{"compound": "SrPdIn3", "space_group": "I4mm", "method": "DFT (r2SCAN)", "reflectance (450 nm) [%]": 49, "reflectance (550 nm) [%]": 58, "reflectance (633 nm) [%]": 71, "reflectance (650 nm) [%]": 72}
{"compound": "Zr3Zn", "space_group": "Pmma", "method": "DFT (r2SCAN)", "reflectance (450 nm) [%]": 57, "reflectance (550 nm) [%]": 55, "reflectance (633 nm) [%]": 59, "reflectance (650 nm) [%]": 60}
{"compound": "ScAgZn4", "space_group": "F-43m", "method": "DFT (r2SCAN)", "reflectance (450 nm) [%]": 42, "reflectance (550 nm) [%]": 62, "reflectance (633 nm) [%]": 73, "reflectance (650 nm) [%]": 72}
{"compound": "Ca2Pt4AlSn3", "space_group": "P-4m2", "method": "DFT (r2SCAN)", "reflectance (450 nm) [%]": 48, "reflectance (550 nm) [%]": 56, "reflectance (633 nm) [%]": 66, "reflectance (650 nm) [%]": 67}
{"compound": "Cr2Al", "space_group": "I4/mmm", "method": "DFT (r2SCAN)", "reflectance (450 nm) [%]": 53, "reflectance (550 nm) [%]": 51, "reflectance (633 nm) [%]": 50, "reflectance (650 nm) [%]": 51}
{"compound": "TaFeCoNi", "space_group": "Pmmm", "method": "DFT (r2SCAN)", "reflectance (450 nm) [%]": 60, "reflectance (550 nm) [%]": 63, "reflectance (633 nm) [%]": 59, "reflectance (650 nm) [%]": 59}
{"compound": "Mg2Au4GaSn", "space_group": "R-3m", "method": "DFT (r2SCAN)", "reflectance (450 nm) [%]": 80, "reflectance (550 nm) [%]": 79, "reflectance (633 nm) [%]": 78, "reflectance (650 nm) [%]": 78}
{"compound": "V2W2Mo3", "space_group": "C2/m", "method": "DFT (r2SCAN)", "reflectance (450 nm) [%]": 57, "reflectance (550 nm) [%]": 57, "reflectance (633 nm) [%]": 60, "reflectance (650 nm) [%]": 61}
{"compound": "CoNi2ZnN", "space_group": "P4/mmm", "method": "DFT (r2SCAN)", "reflectance (450 nm) [%]": 36, "reflectance (550 nm) [%]": 40, "reflectance (633 nm) [%]": 44, "reflectance (650 nm) [%]": 45}
{"compound": "LaCo3", "space_group": "R-3m", "method": "DFT (r2SCAN)", "reflectance (450 nm) [%]": 57, "reflectance (550 nm) [%]": 57, "reflectance (633 nm) [%]": 54, "reflectance (650 nm) [%]": 54}
{"compound": "SrNiIrZn", "space_group": "R3m", "method": "DFT (r2SCAN)", "reflectance (450 nm) [%]": 42, "reflectance (550 nm) [%]": 45, "reflectance (633 nm) [%]": 49, "reflectance (650 nm) [%]": 49}
{"compound": "TiNbS4", "space_group": "C2/m", "method": "r²SCAN+rVV10", "reflectance (450 nm) [%]": 23, "reflectance (550 nm) [%]": 38, "reflectance (633 nm) [%]": 40, "reflectance (650 nm) [%]": 40}
{"compound": "MgPdCu4", "space_group": "F-43m", "method": "DFT (r2SCAN)", "reflectance (450 nm) [%]": 62, "reflectance (550 nm) [%]": 66, "reflectance (633 nm) [%]": 64, "reflectance (650 nm) [%]": 64}
{"compound": "Y2Rh3PtIn2", "space_group": "P3m1", "method": "DFT (r2SCAN)", "reflectance (450 nm) [%]": 51, "reflectance (550 nm) [%]": 57, "reflectance (633 nm) [%]": 59, "reflectance (650 nm) [%]": 59}
{"compound": "Ca2RhIrSn4", "space_group": "Amm2", "method": "DFT (r2SCAN)", "reflectance (450 nm) [%]": 45, "reflectance (550 nm) [%]": 44, "reflectance (633 nm) [%]": 45, "reflectance (650 nm) [%]": 45}
{"compound": "Ru3Ga2Ge", "space_group": "Cmmm", "method": "DFT (r2SCAN)", "reflectance (450 nm) [%]": 47, "reflectance (550 nm) [%]": 39, "reflectance (633 nm) [%]": 29, "reflectance (650 nm) [%]": 27}